Computed values

| Formula | Space group | Case | experiment | Theory | Remark | Magnetic moment [μ_B/atom] |
|---|---|---|---|---|---|---|
| Ni2PdFe2Mn | - | film with its surfaces parallel to the (110) planes, about 7 Å thick (on the ordered crystal's own axes), with Co for the outermost Mn | - | HSE06 | - | 1.86 |
| tetragonal AlCd3Pd4 | #123 | - | - | r2SCAN | - | 0.00 |
| Cu2MnSiS3Te | Cm | - | - | r2SCAN | not the ground state | 0.62 |
| A15 Fe | - | - | Fe (bcc α): saturation moment per atom 2.2 μB | r2SCAN | - | 2.69 |
| trigonal Ca2AgCs3Cl9 | #164 | - | - | r2SCAN+rVV10 | - | 0.07 |
| tetragonal Al4GeAs2Se | #82 | - | - | r2SCAN | - | 0.00 |
| monoclinic Pt2NiCo6Ti3 | #12 | - | - | PBEsol | - | 0.38 |
| hexagonal CePO4 | - | - | - | r2SCAN+rVV10 | the magnetic order is undecided | 0.06 |
| cubic MoVTa2 | #225 | - | - | r2SCAN | - | 0.00 |
| tetragonal Pt8Co | #139 | at 5 GPa | - | mBEEF | - | 0.37 |
| monoclinic ordered Ba0.5Ca1.5Ni | #12 | - | - | r2SCAN+rVV10 | - | 0.03 |
| LaSc4Cu5 | P4/mmm | - | - | r2SCAN | - | 0.00 |
| monoclinic SnIrBa4 | #15 | - | - | r2SCAN | - | 0.14 |
| PrSCl | P4/nmm | +2.4% shear strain between [110] and [001] | - | B3LYP | - | 0.67 |
| rhombohedral ordered Ta0.5Nb0.5VO3 | #146 | spins ferromagnetic | - | HSE06 | - | 0.40 |
| trigonal SnPdBiO6 | #163 | - | - | r2SCAN | - | 0.00 |
| cubic AlNi2Zr3N | #227 | - | - | r2SCAN | - | 0.00 |
| tetragonal ordered Ge0.75Si0.25 | #115 | - | - | r2SCAN | - | 0.00 |
| lammerite (Cu3As2O8) | - | - | - | r2SCAN | - | 0.00 |
| tetragonal MnS | #119 | - | - | LDA | - | 0.00 |
| HfFe3Ag2As4 | P21/m | - | - | r2SCAN+rVV10 | - | 0.15 |
| orthorhombic SnNa2S3 | #36 | - | - | r2SCAN | - | 0.00 |
| monoclinic NiZnAgF6 | #15 | - | - | r2SCAN+U | - | 0.11 |
| monoclinic HfTe2O8 | #4 | - | - | r2SCAN+rVV10 | - | 0.00 |